PET-OMat-S (machine-learned potential) run on Ba (P6/mmm) finished: volume of the unit cell (1 atom) = 62.56 Å³
OFR2 run on Ti4CuZn (P4/mmm) finished: volume of the unit cell (Z = 1) = 92.35 Å³, volume per atom = 15.39 Å³
DFT (PBEsol) run on Rb2AgBiCl6 (rubidium silver bismuth chloride) (I4/m) finished: volume of the unit cell (20 atoms) = 582.7 Å³
DFT (PBEsol) run on MoCuCo (P21/m) finished: volume of the unit cell (Z = 2) = 72.85 Å³
revTPSS run on V2CAs (P63/mmc) finished: volume of the unit cell = 93.04 Å³, number of formula units Z = 2
r2SCAN meta-GGA run on ErTl2 (Cmmm) finished: volume of the unit cell (Z = 4) = 312.0 Å³
HSE06 hybrid DFT run on Ca4CdCuO6 (C2/m) finished: volume of the unit cell = 321.1 Å³, number of atoms in the cell = 24
DFT-LDA run on InSc2N3 (P-3m1) finished: volume of the unit cell (6 atoms) = 68.28 Å³